Simulation summary

Ga3AlP4 (P-43m, cubic) was studied in r²SCAN, where its elastic tensor component C11 equals 141 GPa, its elastic tensor component C12 equals 62.4 GPa and its elastic tensor component C44 equals 71.1 GPa.

Within r²SCAN, Ca2In3Sn (Pmm2, orthorhombic) is found to have an elastic tensor component C11 of 48.1 GPa, an elastic tensor component C12 of 31.7 GPa, an elastic tensor component C13 of 30.9 GPa, an elastic tensor component C22 of 58.0 GPa, an elastic tensor component C23 of 45.4 GPa and an elastic tensor component C33 of 62.1 GPa.

BaSrMgAsP (Cmc21, orthorhombic) was studied in r2SCAN+rVV10, where its elastic tensor component C44 equals 26.3 GPa, its elastic tensor component C55 equals 34.3 GPa and its elastic tensor component C66 equals 35.8 GPa.

Cs3In3(PO4)4 (C2/c, monoclinic) was studied in r²SCAN, where its elastic tensor component C44 equals 20.4 GPa, its elastic tensor component C55 equals 28.4 GPa, its elastic tensor component C66 equals 26.9 GPa, its elastic tensor component C15 equals 7.8 GPa, its elastic tensor component C25 equals -0.6 GPa and its elastic tensor component C35 equals 2.1 GPa.

Within r²SCAN, VCrRu (Amm2) is found to have an elastic tensor component C11 of 356 GPa, an elastic tensor component C12 of 102 GPa, an elastic tensor component C13 of 105 GPa, an elastic tensor component C22 of 346 GPa, an elastic tensor component C23 of 120 GPa and an elastic tensor component C33 of 335 GPa.

Within r²SCAN, Ti3TaN4 (Pm-3m, cubic) is found to have an elastic tensor component C11 of 673 GPa, an elastic tensor component C12 of 134 GPa and an elastic tensor component C44 of 156 GPa.

Within r²SCAN, Ag2Zn3F8 (C2/m) is found to have an elastic tensor component C11 of 72.7 GPa, an elastic tensor component C12 of 48.8 GPa, an elastic tensor component C13 of 55.9 GPa, an elastic tensor component C22 of 97.7 GPa, an elastic tensor component C23 of 59.9 GPa and an elastic tensor component C33 of 103 GPa.

La3Ni4Ga2 (C2/m, monoclinic) was studied in r²SCAN, where its elastic tensor component C44 equals 37.6 GPa, its elastic tensor component C55 equals 24.1 GPa, its elastic tensor component C66 equals 12.9 GPa, its elastic tensor component C15 equals -12.3 GPa, its elastic tensor component C25 equals -4.9 GPa and its elastic tensor component C35 equals 16.2 GPa.

La3AgGa3 (C2/m, monoclinic) was studied in r²SCAN, where its elastic tensor component C11 equals 84.9 GPa, its elastic tensor component C12 equals 41.0 GPa, its elastic tensor component C13 equals 30.4 GPa, its elastic tensor component C22 equals 107 GPa, its elastic tensor component C23 equals 33.7 GPa and its elastic tensor component C33 equals 85.9 GPa.

Within r²SCAN, CaB12H12 (C2/c, monoclinic) (remark: elastically unstable) is found to have an elastic tensor component C11 of 47.9 GPa, an elastic tensor component C12 of 21.9 GPa, an elastic tensor component C13 of 12.6 GPa, an elastic tensor component C22 of 58.3 GPa, an elastic tensor component C23 of 6.9 GPa and an elastic tensor component C33 of 30.2 GPa.

Ca2FeNbO6 (P21/c) was studied in r2SCAN+U, where its elastic tensor component C46 equals 2.3 GPa.

V6C2N (P-31m) was studied in r²SCAN, where its elastic tensor component C11 equals 466 GPa, its elastic tensor component C12 equals 186 GPa, its elastic tensor component C13 equals 166 GPa, its elastic tensor component C33 equals 489 GPa, its elastic tensor component C44 equals 151 GPa and its elastic tensor component C15 equals 24.0 GPa.

Within r²SCAN, La2BiO5 (C2, monoclinic) is found to have an elastic tensor component C44 of 24.0 GPa, an elastic tensor component C55 of 42.0 GPa, an elastic tensor component C66 of 27.2 GPa, an elastic tensor component C15 of -4.2 GPa, an elastic tensor component C25 of -2.1 GPa and an elastic tensor component C35 of -10.5 GPa.

Li3RhF6 (R-3) was studied in r²SCAN, where its elastic tensor component C15 equals 8.9 GPa.

Within r²SCAN, LaRuAsF (P4/nmm) is found to have an elastic tensor component C11 of 211 GPa, an elastic tensor component C12 of 80.8 GPa, an elastic tensor component C13 of 92.4 GPa, an elastic tensor component C33 of 127 GPa, an elastic tensor component C44 of 62.3 GPa and an elastic tensor component C66 of 82.6 GPa.

PrGeSi (Imma, orthorhombic) was studied in r²SCAN, where its elastic tensor component C11 equals 107 GPa, its elastic tensor component C12 equals 61.0 GPa, its elastic tensor component C13 equals 54.5 GPa, its elastic tensor component C22 equals 99.0 GPa, its elastic tensor component C23 equals 73.2 GPa and its elastic tensor component C33 equals 98.5 GPa.

Rb2LiCoH6 (P-3m1, trigonal) was studied in r²SCAN, where its elastic tensor component C11 equals 42.6 GPa, its elastic tensor component C12 equals 14.4 GPa, its elastic tensor component C13 equals -1.7 GPa, its elastic tensor component C33 equals 68.7 GPa, its elastic tensor component C44 equals 6.4 GPa and its elastic tensor component C14 equals 1.9 GPa.

Within r2SCAN+U, LaCuMgFeO6 (Pc, monoclinic) is found to have an elastic tensor component C46 of -17.2 GPa.

Mg2Pt2Sn (Immm, orthorhombic) was studied in r²SCAN, where its elastic tensor component C11 equals 243 GPa, its elastic tensor component C12 equals 95.8 GPa, its elastic tensor component C13 equals 70.2 GPa, its elastic tensor component C22 equals 288 GPa, its elastic tensor component C23 equals 46.8 GPa and its elastic tensor component C33 equals 115 GPa.

SrPt8P2 (C2/m, monoclinic) was studied in r²SCAN, where its elastic tensor component C11 equals 251 GPa, its elastic tensor component C12 equals 154 GPa, its elastic tensor component C13 equals 167 GPa, its elastic tensor component C22 equals 252 GPa, its elastic tensor component C23 equals 147 GPa and its elastic tensor component C33 equals 275 GPa.

Within r2SCAN+rVV10, β-ThCl4 is found to have an elastic tensor component C11 of 113 GPa, an elastic tensor component C12 of 17.8 GPa, an elastic tensor component C13 of 23.1 GPa, an elastic tensor component C33 of 43.7 GPa, an elastic tensor component C44 of 17.2 GPa and an elastic tensor component C66 of 12.0 GPa.

C18H22CuN4O8S2 (P-1) was studied in r2SCAN+rVV10, where its elastic tensor component C45 equals 4.2 GPa, its elastic tensor component C46 equals -2.0 GPa and its elastic tensor component C56 equals -9.0 GPa.

Within r2SCAN+U+rVV10, MnAl(HPO4)2(OH)·6H2O (P-1) is found to have an elastic tensor component C24 of 1.8 GPa, an elastic tensor component C25 of -0.8 GPa, an elastic tensor component C26 of -3.3 GPa, an elastic tensor component C34 of -4.0 GPa, an elastic tensor component C35 of 1.9 GPa and an elastic tensor component C36 of -0.7 GPa.

BaIn11Ga (C2/m) was studied in r²SCAN, where its elastic tensor component C11 equals 47.2 GPa, its elastic tensor component C12 equals 32.5 GPa, its elastic tensor component C13 equals 33.4 GPa, its elastic tensor component C22 equals 57.0 GPa, its elastic tensor component C23 equals 36.7 GPa and its elastic tensor component C33 equals 43.6 GPa.